Formula, Symmetry, Functional, Remark, Result
Fe₆Ga₂N, P4/mmm, SevenNet-l3i5 (machine-learned potential), -, unit-cell volume 101.4 Å³; number of formula units Z 1
arsenopyrite-type FeAsSe, -, r2SCAN, -, unit-cell volume (Z = 4) 188.3 Å³
HfSn₃Se₈, Cmmm, PBEsol, -, unit-cell volume 604.8 Å³; number of atoms in the cell 24
HfTiV₄, R3m, r2SCAN, -, unit-cell volume (hexagonal axes) 286.7 Å³; number of formula units Z 3
B₃NPAs, Cm, TPSS, -, unit-cell volume 252.1 Å³; number of atoms in the cell 24
Li₂AlBS₄, I-4, PBE, -, unit-cell volume (Z = 2) 282.6 Å³
ScCoPdIn, F-43m, HSE06, -, unit-cell volume (Z = 4) 271.1 Å³; volume per atom 16.94 Å³
B₂Cl₃I₃, Pm, PET-OMat-S+D3(BJ) (machine-learned potential), -, unit-cell volume 269.9 Å³; number of formula units Z 1
CsCoNpS3, Cmcm, r2SCAN+rVV10, -, unit-cell volume 622.8 Å³; number of formula units Z 4
Sr₃Zr₂O₇, I4/mmm, r2SCAN, -, unit-cell volume 360.0 Å³; number of formula units Z 2
In₃Al₂BN₆, Cm, AM05, -, unit-cell volume 289.3 Å³; number of atoms in the cell 24
Ga3NBi2, P4/mmm, PBEsol, -, unit-cell volume 120.5 Å³; number of formula units Z 1; volume per atom 20.09 Å³
Sr₃CaAg₈Al₈, I4mm, PET-MAD-S 1.6 (machine-learned potential), -, unit-cell volume 869.3 Å³; number of atoms in the cell 40; volume per atom 21.73 Å³
Heusler MnRu₂Sb, -, SevenNet-0 (machine-learned potential), -, unit-cell volume (Z = 4) 244.4 Å³
Cd₃Hg₂Se₄Te, R3m, HISS+SOC, -, unit-cell volume (hexagonal axes) 888.9 Å³; number of formula units Z 3; volume per atom 29.63 Å³
Rh₃Ni, P-6m2, PBEsol, not the ground state; doubtful, unit-cell volume (Z = 1) 51.52 Å³
Li₁₁AuMo₆O₂₄, P1, HSE06, -, unit-cell volume 590.1 Å³; number of atoms in the cell 42
Ge2Si5H2, Cm, r2SCAN+D4, -, unit-cell volume (108 atoms) 2230 Å³; volume per atom 20.65 Å³
Zr3O, R-3c, PBEsol, -, "unit-cell volume (hexagonal axes, 24 atoms) 418.4 Å³"
Ta₂WRh, Fm-3m, LDA, -, unit-cell volume (16 atoms) 252.9 Å³; volume per atom 15.80 Å³
Pb₃CdSe₂Te₂, R3m, PBEsol, -, unit-cell volume (hexagonal axes) 699.5 Å³; number of atoms in the cell 24
AgBiSCl₂, Cmcm, SevenNet-l3i5+D3(BJ) (machine-learned potential), -, unit-cell volume 471.0 Å³; number of formula units Z 4; volume per atom 23.55 Å³
Mg₆SeS₅, P-62m, PET-OMAD-S (machine-learned potential), -, unit-cell volume (Z = 1) 215.8 Å³
HI8, P-1, r2SCAN+rVV10, -, unit-cell volume (Z = 1) 348.1 Å³